DFT-r2SCAN predicts that SrZn2MoN4 in P3121 has a unit cell volume (Z = 3) of 326.4 Å³.
GFN1-xTB (tight binding) gives Ga2PAs in C2 a unit cell volume of 556.9 Å³, a number of formula units Z of 6 and a volume per atom of 23.20 Å³.
DFT-r2SCAN predicts that HfNiCuIn in F-43m has a unit cell volume (16 atoms) of 248.2 Å³.
DFT-PBEsol predicts that MoIr3BeSi2 in Pnma has a unit cell volume of 354.5 Å³, a number of atoms in the cell of 28 and a volume per atom of 12.66 Å³.
vdW-DF3-opt2 predicts that Hg3AsS4Cl in P6_3mc has a unit cell volume (18 atoms) of 436.0 Å³ and a volume per atom of 24.22 Å³.
DFT-r2SCAN gives CeRhGe in Pnma a unit cell volume (12 atoms) of 234.0 Å³.
DFT-PBEsol predicts that Pb2ZrSnO6 in Amm2 has a unit cell volume (Z = 2) of 281.4 Å³.
r2SCAN+rVV10 predicts that MgMo2Se7 in P-3m1 has a unit cell volume of 225.1 Å³ and a number of atoms in the cell of 10.
DFT-PBEsol gives Hf3ScTa4Ga4 in I4mm a unit cell volume of 439.9 Å³ and a number of formula units Z of 2.
DFT-r2SCAN gives TaMnCo2 in Fm-3m a unit cell volume (Z = 4) of 210.6 Å³ and a volume per atom of 13.16 Å³.
DFT-r2SCAN predicts that LuF3 in P-3c1 has a unit cell volume (Z = 6) of 262.8 Å³.
DFT-PBEsol predicts that NiZn2In in P6_3/mmc has a unit cell volume of 122.4 Å³ and a number of formula units Z of 2.
DFT-r2SCAN gives PbTe in P6_3/mmc a unit cell volume (12 atoms) of 420.8 Å³ and a volume per atom of 35.07 Å³.
r2SCAN+rVV10 predicts that Ti3Ir2NiAl3 in P-62m has a unit cell volume of 131.4 Å³ and a number of formula units Z of 1.
DFT-r2SCAN gives Li2CaTe2 in P-3m1 a unit cell volume (Z = 1) of 134.1 Å³.
MACE-MPA-0 (machine-learned potential) gives La3ScO6 in R3 a unit cell volume (hexagonal axes) of 480.5 Å³, a number of formula units Z of 3 and a volume per atom of 16.02 Å³.